Computed values

r2SCAN+rVV10 predicts that MoO(P<sub>2</sub>O<sub>7</sub>) (C2/m, monoclinic) has a volume of the conventional unit cell (44 atoms) of 527.1 Å³.
r2SCAN+U predicts that TiRuO3 (R3c) has a volume of the conventional unit cell (hexagonal axes, 30 atoms) of 308.1 Å³.
r2SCAN+rVV10 gives Rb<sub>2</sub>ZnI<sub>4</sub> (P2<sub>1</sub>/m, monoclinic) a volume of the conventional unit cell of 590.1 Å³ and a number of atoms in the cell of 14.
r²SCAN predicts that Fr<sub>2</sub>Ag<sub>5</sub>AuS<sub>4</sub> (C2/m, monoclinic) has a volume of the conventional unit cell of 771.3 Å³ and a number of atoms in the cell of 24.
PET-OMAD-S (machine-learned potential) gives Hf2TaC2N (P-3m1) a volume of the conventional unit cell (6 atoms) of 68.97 Å³.
r²SCAN gives Y2BeAl2O7 (P-421m) a volume of the conventional unit cell of 276.0 Å³ and a number of formula units Z of 2.
r²SCAN predicts that Tl<sub>3</sub>VO<sub>4</sub> (Imm2, orthorhombic) has a volume of the conventional unit cell of 314.7 Å³ and a number of atoms in the cell of 16.
r²SCAN predicts that Y<sub>7</sub>HfB<sub>16</sub> (P6/mmm, hexagonal) has a volume of the conventional unit cell of 283.9 Å³ and a number of atoms in the cell of 24.
PET-OMat-S (machine-learned potential) gives Sc<sub>4</sub>Rh<sub>8</sub>Zn<sub>2</sub>InGe (C2/m, monoclinic) a volume of the conventional unit cell of 498.2 Å³ and a number of formula units Z of 2.
PET-OMat-S (machine-learned potential) predicts that BaLi<sub>2</sub>Se<sub>2</sub> (I4/mmm, tetragonal) has a volume of the conventional unit cell (10 atoms) of 234.6 Å³.
HSE06 gives Ba<sub>2</sub>AlBiO<sub>6</sub> (Fm-3m, cubic) a volume of the conventional unit cell (40 atoms) of 530.6 Å³.
r²SCAN gives CuInTeS (Cc) a volume of the conventional unit cell of 406.2 Å³, a number of atoms in the cell of 16 and a volume per atom of 25.39 Å³.
r2SCAN+rVV10 gives Zr<sub>4</sub>MnPd<sub>3</sub> (P4/mmm, tetragonal) a volume of the conventional unit cell (Z = 1) of 141.6 Å³.
r2SCAN+rVV10 predicts that LiGa<sub>2</sub>BrCl<sub>6</sub> (Cc, monoclinic) has a volume of the conventional unit cell (40 atoms) of 1043 Å³.
r²SCAN predicts that KLiSeO<sub>3</sub> (Cc, monoclinic) has a volume of the conventional unit cell of 409.9 Å³ and a number of formula units Z of 4.
r²SCAN gives MoCoPt2 (Pmma) a volume of the conventional unit cell of 114.6 Å³ and a number of formula units Z of 2.
SevenNet-0 (machine-learned potential) gives SnGe<sub>8</sub>Si (Cm, monoclinic) a volume of the conventional unit cell of 489.2 Å³, a number of formula units Z of 2 and a volume per atom of 24.46 Å³.
HSE06 gives YSc<sub>2</sub>N<sub>3</sub> (P4/nmm, tetragonal) a volume of the conventional unit cell of 150.0 Å³ and a number of formula units Z of 2.
r2SCAN+rVV10 gives LaCo<sub>2</sub>SnSi (I4mm, tetragonal) a volume of the conventional unit cell (Z = 2) of 179.5 Å³.
PBEsol predicts that TaSi<sub>2</sub> (I4/mmm, tetragonal) has a volume of the conventional unit cell (Z = 2) of 86.52 Å³.
PET-OMat-S (machine-learned potential) gives GaInAlN<sub>3</sub> (P4mm, tetragonal) a volume of the conventional unit cell (12 atoms) of 135.0 Å³ and a volume per atom of 11.25 Å³.
r2SCAN+rVV10 predicts that CaHAsO<sub>4</sub>·H<sub>2</sub>O (Pbcn, orthorhombic) has a volume of the conventional unit cell (80 atoms) of 855.2 Å³.
r²SCAN gives Ti4AlO2S (P-6m2) a volume of the conventional unit cell (Z = 1) of 99.58 Å³.
LDA predicts that NaAg2Cl3 (I4/mmm) has a volume of the conventional unit cell of 234.3 Å³ and a number of atoms in the cell of 12.
PBE gives CoRuAl<sub>2</sub> (P4/mmm, tetragonal) a volume of the conventional unit cell of 50.64 Å³ and a number of atoms in the cell of 4.
PBEsol predicts that Tm<sub>4</sub>RhHg<sub>3</sub> (P4/mmm, tetragonal) has a volume of the conventional unit cell (8 atoms) of 177.1 Å³ and a volume per atom of 22.14 Å³.
PBE predicts that WGeO<sub>4</sub> (P4/mmm, tetragonal) has a volume of the conventional unit cell of 59.52 Å³ and a number of atoms in the cell of 6.
HSE06 gives LiCuMnS<sub>2</sub> (P2/m, monoclinic) a volume of the conventional unit cell of 168.1 Å³, a number of atoms in the cell of 10 and a volume per atom of 16.81 Å³.
HSE06+D3 predicts that InGa<sub>2</sub>Al<sub>3</sub>Se<sub>3</sub>S<sub>3</sub> (P31m, trigonal) has a volume of the conventional unit cell (Z = 1) of 293.0 Å³.
SevenNet-0 (machine-learned potential) predicts that ZnNi4AlP (P4/mmm) has a volume of the conventional unit cell (7 atoms) of 84.59 Å³ and a volume per atom of 12.08 Å³.
r²SCAN gives Pr<sub>24</sub>Mg<sub>7</sub>Pt (P4/mmm, tetragonal) a volume of the conventional unit cell of 1023 Å³ and a number of atoms in the cell of 32.
BEEF-vdW gives Cu<sub>2</sub>ZnGeSe<sub>4</sub> (I-4, tetragonal) a volume of the conventional unit cell (Z = 2) of 371.4 Å³ and a volume per atom of 23.21 Å³.